We ran r²SCAN on Mo3Si4Tb2 in P2_1/c and found that its ρ is 7.87 g/cm^3, its decomposition energy (negative if stable) is -61 meV atom⁻¹ and its N(E_F) is 0.33 per eV per atom.
We ran r²SCAN on LiZnAs in P63mc and found that its ρ is 4.919 g/cm^3, its avg. NN distance r_NN is 2.560 Å, its unit-cell parameter a is 4.136 Å, its unit-cell parameter c is 6.710 Å and its average Zn-site bond length (7 nearest neighbors) is 2.634 Å. In the lab, LiZnAs (zincblende, F-43m) shows a density of 4.58 g/cm³.
We ran r²SCAN on O11Sb4Ta2 in P-1 and found that its ρ is 6.78 g/cm^3, its decomposition energy (negative if stable) is 42 meV atom⁻¹ and its cohesive energy of the solid is 5.45 eV atom⁻¹.
When amorphous Hf67Ti23Nb10 oxide is calculated with r2SCAN+rVV10 (remark: a learned potential made the glass), the mass density is 7.682 g/cm^3, the elastic modulus is 131.543 GPa, the cation coordination number (mean) is 6.196, the average bond distance is 2.066 Å and the formation energy per atom (E_form) is -3.530 eV atom⁻¹.
We ran r2SCAN+rVV10 on Si3Te4 in R-3m and found that its ρ is 5.518 g/cm^3, its avg. NN distance r_NN is 2.745 Å, its unit-cell parameter a is 3.910 Å, its unit-cell parameter c is 40.56 Å and its average Si-site bond length (6 nearest neighbors) is 2.818 Å.
When amorphous Ge20Te58Se22 is calculated with r2SCAN+rVV10 (remark: a learned potential made the glass), the mass density is 5.17 g/cm^3.
We ran r²SCAN on ordered Mo5Ge0.4Si1.6 in I4_1/amd (non-spin-polarized) and found that its ρ is 9.01 g/cm^3, its cohesive energy of the solid is 5.54 eV atom⁻¹ and its N(E_F) is 0.455 per eV per atom.
When AgP3Si2 in Cc is calculated with r2SCAN+rVV10, the ρ is 3.70 g/cm^3, the decomposition energy (negative if stable) is 8 meV atom⁻¹ and the cohesive energy of the solid is 4.05 eV atom⁻¹.
We ran r²SCAN on In2La in Imma and found that its ρ is 7.167 g/cm^3, its avg. NN distance r_NN is 3.097 Å, its unit-cell parameter a is 4.782 Å, its unit-cell parameter b is 7.734 Å, its unit-cell parameter c is 9.236 Å and its average La-site bond length (16 nearest neighbors) is 3.709 Å.
When wurtz-stannite Cu2MnS4Si is calculated with r²SCAN, the ρ is 3.82 g/cm^3, the decomposition energy (negative if stable) is -9 meV atom⁻¹ and the cohesive energy of the solid is 4.15 eV atom⁻¹. Measurements on it find a density of 3.7431 g/cm³ (orthorhombic, calculated from X-ray cell).
We ran r²SCAN on glassy Zr–Al–Ni (55 at.% Zr, 27 at.% Al and 18 at.% Ni) (remark: a learned potential made the glass) and found that its mass density is 5.99 g/cm^3.
When lithium orthovanadate in I-43m is calculated with HSE06, the ρ is 3.379 g/cm^3, the avg. NN distance r_NN is 1.876 Å, the unit-cell parameter a is 8.112 Å and the average V-site bond length (3 nearest neighbors) is 1.727 Å.
We ran r²SCAN on Ta4ReAu2 in I4/mmm and found that its ρ is 18.01 g/cm^3, its cohesive energy of the solid is 6.81 eV atom⁻¹ and its N(E_F) is 0.465 per eV per atom.
When Ag2Ba2O2Se in Immm is calculated with r²SCAN, the ρ is 6.548 g/cm^3, the avg. NN distance r_NN is 2.583 Å, the unit-cell parameter a is 4.041 Å, the unit-cell parameter b is 5.197 Å, the unit-cell parameter c is 14.52 Å and the average O-site bond length (2 nearest neighbors) is 2.479 Å.
We ran r²SCAN on thiospinel CoRh2S4 and found that its ρ is 5.50 g/cm^3, its decomposition energy (negative if stable) is -19 meV atom⁻¹ and its cohesive energy of the solid is 4.51 eV atom⁻¹.
We ran r2SCAN+rVV10 on Bi4O7 in P-1 and found that its ρ is 9.32 g/cm^3, its decomposition energy (negative if stable) is -9 meV atom⁻¹ and its cohesive energy of the solid is 4.00 eV atom⁻¹.
We ran r2SCAN+rVV10 on AuCuSe5Ta2 in P2_1/m and found that its ρ is 8.67 g/cm^3, its decomposition energy (negative if stable) is 70 meV atom⁻¹, its cohesive energy of the solid is 4.87 eV atom⁻¹ and its N(E_F) is 0.22 per eV per atom.
We ran r²SCAN on Ca6La14BeSn7O42 in R3 and found that its ρ is 6.14 g/cm^3, its decomposition energy (negative if stable) is 56 meV atom⁻¹ and its cohesive energy of the solid is 6.11 eV atom⁻¹.
When monoclinic tricobalt tetraselenide is calculated with r2SCAN+rVV10, the ρ is 7.05 g/cm^3, the cohesive energy of the solid is 4.00 eV atom⁻¹ and the N(E_F) is 0.13 per eV per atom. In the lab, Co3Se4 (bornhardtite, Fd-3m) shows a density of 6.17 g/cm³.
When Li2Lu2N7Y4 in I4/mmm is calculated with r²SCAN, the ρ is 6.85 g/cm^3, the decomposition energy (negative if stable) is 149 meV atom⁻¹, the cohesive energy of the solid is 5.66 eV atom⁻¹ and the N(E_F) is 0.13 per eV per atom.
When Sc3Mn2Zn in P4/mmm is calculated with GGA-PBEsol, the ρ is 5.175 g/cm^3, the avg. NN distance r_NN is 2.760 Å, the unit-cell parameter a is 3.156 Å, the unit-cell parameter c is 9.990 Å and the average Mn-site bond length (8 nearest neighbors) is 2.737 Å.
We ran r²SCAN on Ni3O8SbZn2 in R-3m and found that its ρ is 6.20 g/cm^3, its decomposition energy (negative if stable) is -22 meV atom⁻¹, its cohesive energy of the solid is 4.45 eV atom⁻¹ and its N(E_F) is 0.20 per eV per atom.
When Zr2SiN4 in P21/c is calculated with r²SCAN, the ρ is 5.71 g/cm^3, the decomposition energy (negative if stable) is 116 meV atom⁻¹ and the cohesive energy of the solid is 6.54 eV atom⁻¹.
We ran r²SCAN on BaLa2STe4Zn in I4/mcm and found that its ρ is 5.95 g/cm^3, its decomposition energy (negative if stable) is 124 meV atom⁻¹ and its cohesive energy of the solid is 4.25 eV atom⁻¹.